HSE06 predicts that BeSeTeZn (R3m) (ε = +4.5% along [1-100], all other strain components zero) has a calculated band-gap energy of 2.11 eV.